{"formula": "Sm2O3", "sg": "Ia-3", "xc": "r2SCAN", "S_vib(50 K) [J/(mol K)]": 8.5, "S_vib(100 K) [J/(mol K)]": 30.5, "S_vib(200 K) [J/(mol K)]": 77.0, "S_vib(298 K) [J/(mol K)]": 115.0, "S_vib(600 K) [J/(mol K)]": 193.5, "S_vib(1000 K) [J/(mol K)]": 255.5, "experiment": "standard entropy = 144.8 J/(mol K) (cubic C-type, 298.15 K)"}
{"formula": "ZnTiF6", "sg": "R-3", "xc": "r2SCAN", "S_vib(50 K) [J/(mol K)]": 14.4, "S_vib(100 K) [J/(mol K)]": 52.8, "S_vib(200 K) [J/(mol K)]": 129.6, "S_vib(298 K) [J/(mol K)]": 190.4, "S_vib(600 K) [J/(mol K)]": 316.0, "S_vib(1000 K) [J/(mol K)]": 414.4}